Computed values

Calculations on Ba2CaAg3Sb4 in P-4m2, No. 115 with r2SCAN+rVV10 yield a volume of the conventional unit cell (Z = 1) of 287.2 Å³ and a volume per atom of 28.72 Å³.

Calculations on In3BP3As in Amm2 with GFN1-xTB (tight binding) yield a volume of the conventional unit cell (16 atoms) of 365.8 Å³.

With SCAN+rVV10, we obtain for SnSTe in P2/m a volume of the conventional unit cell (Z = 2) of 169.4 Å³ and a volume per atom of 28.24 Å³.

With r2SCANh, we obtain for Sn6Ge16IrTaO48 in P1 a volume of the conventional unit cell (Z = 1) of 944.6 Å³.

Calculations on ZnTiV2O8 in C2/m, No. 12 with HSE yield a volume of the conventional unit cell of 294.0 Å³ and a number of formula units Z of 2.

With r²SCAN, we obtain for K3CoRh2Se6 in C2/m, No. 12 a volume of the conventional unit cell (Z = 2) of 535.9 Å³.

With PET-MAD-S 1.6 (machine-learned potential), we obtain for Ti3Pt in Pm-3m, No. 221 a volume of the conventional unit cell of 64.47 Å³, a number of formula units Z of 1 and a volume per atom of 16.12 Å³.

With r²SCAN, we obtain for Ta5Ge3B in P6_3/mcm, No. 193 a volume of the conventional unit cell (Z = 2) of 272.3 Å³.

With CHGNet 0.3.0 (machine-learned potential), we obtain for 2H-ZnSe a volume of the conventional unit cell (4 atoms) of 94.87 Å³.

With SevenNet-l3i5 (machine-learned potential), we obtain for Rh3Pb2Se2 in R-3m a volume of the conventional unit cell (hexagonal axes, 21 atoms) of 434.9 Å³ and a volume per atom of 20.71 Å³.

Calculations on Li3Al2 in R-3m with GGA-PBE yield a volume of the conventional unit cell (hexagonal axes, 15 atoms) of 243.6 Å³.

Calculations on Nb6MnIn in Pm-3 with GGA-PBEsol yield a volume of the conventional unit cell of 136.1 Å³ and a number of formula units Z of 1.

Calculations on Y2OsTl in P4/mmm, No. 123 with r²SCAN yield a volume of the conventional unit cell (4 atoms) of 94.16 Å³ and a volume per atom of 23.54 Å³.

Calculations on ScRh2NiB in P4/mmm, No. 123 with GGA-PBEsol yield a volume of the conventional unit cell (Z = 1) of 64.01 Å³.

With MACE-MPA-0 (machine-learned potential), we obtain for NbCo in P2_1/m, No. 11 a volume of the conventional unit cell (Z = 2) of 57.63 Å³.

Calculations on Cu2Sn2As3Sb in C2, No. 5 with GGA-PBEsol yield a volume of the conventional unit cell (16 atoms) of 396.2 Å³.

With r²SCAN, we obtain for MgSc2HfO6 in P-6m2, No. 187 a volume of the conventional unit cell (10 atoms) of 120.7 Å³ and a volume per atom of 12.07 Å³.

Calculations on Mg2ZnO3 in Cc, No. 9 with PET-OMat-S (machine-learned potential) yield a volume of the conventional unit cell of 295.1 Å³, a number of atoms in the cell of 24 and a volume per atom of 12.29 Å³.

With r2SCAN+rVV10, we obtain for KCu2ClF5 in Ima2, No. 46 a volume of the conventional unit cell (Z = 4) of 563.0 Å³ and a volume per atom of 15.64 Å³.

Calculations on Ir6InAl in P4/mmm, No. 123 with HSE12s yield a volume of the conventional unit cell of 115.9 Å³ and a number of atoms in the cell of 8.

Calculations on Al5GaAs6 in P31m, No. 157 with PET-MAD-S 1.6 (machine-learned potential) yield a volume of the conventional unit cell (Z = 1) of 275.2 Å³.

Calculations on Ca2MoN3 in P-1 with r2SCAN+rVV10 yield a volume of the conventional unit cell (Z = 2) of 178.7 Å³.

With PET-OMAD-S (machine-learned potential), we obtain for PtCoO2 in R-3m a volume of the conventional unit cell (hexagonal axes) of 120.8 Å³, a number of atoms in the cell of 12 and a volume per atom of 10.07 Å³.

Calculations on Sc2SnO in P6_3/mmc, No. 194 with OFR2 yield a volume of the conventional unit cell of 131.3 Å³ and a number of atoms in the cell of 8.

With GGA-PBEsol, we obtain for K2PtF6 in P-3m1 a volume of the conventional unit cell of 133.2 Å³ and a number of formula units Z of 1.

Calculations on rhombohedral Ni3S2 with LDA yield a volume of the conventional unit cell (hexagonal axes, Z = 3) of 187.1 Å³ and a volume per atom of 12.47 Å³.

With GGA-PBEsol, we obtain for Ra2ScSbO6 in Fm-3m, No. 225 a volume of the conventional unit cell of 570.1 Å³, a number of formula units Z of 4 and a volume per atom of 14.25 Å³.

Calculations on NbVNi4 in Cmmm, No. 65 with HSE yield a volume of the conventional unit cell of 144.6 Å³, a number of formula units Z of 2 and a volume per atom of 12.05 Å³.

With SCAN+rVV10, we obtain for KRbRuS2Cl4 in I-4m2, No. 119 a volume of the conventional unit cell of 443.8 Å³ and a number of atoms in the cell of 18.

With SevenNet-l3i5 (machine-learned potential), we obtain for Al2PAs in R3m a volume of the conventional unit cell (hexagonal axes) of 529.0 Å³ and a number of atoms in the cell of 24.

Calculations on CaHgAsCl in R-3m, No. 166 with LDA+U yield a volume of the conventional unit cell (hexagonal axes) of 558.5 Å³ and a number of formula units Z of 6.

With r²SCAN, we obtain for MgLaNi2Ga2 in P-3m1, No. 164 a volume of the conventional unit cell of 108.0 Å³ and a number of formula units Z of 1.